Crystal	Symmetry	Functional	Result
ScTaRu2	No. 225	GGA-PBEsol	cell volume 248.6 Å³; number of formula units Z 4
In3Ga2As4Sb	No. 8	GGA-PBEsol	unit cell volume 540.6 Å³; number of formula units Z 2
Mg2STe	P-4m2	LDA+U	unit cell volume 107.0 Å³; number of atoms in the cell 4
lithium strontium vanadate	No. 82	r2SCAN+rVV10	conventional cell volume (Z = 2) 188.4 Å³
Na2CuBN2	No. 164	HSE06 hybrid DFT	unit cell volume (Z = 1) 99.18 Å³
CaHfIr2	No. 123	GGA-PBEsol	unit cell volume (Z = 1) 72.64 Å³
La6CN2	No. 12	r2SCAN+rVV10	conventional cell volume (Z = 2) 475.4 Å³
Fe2Co3Ni	No. 99	GAM	cell volume V (Z = 1) 69.14 Å³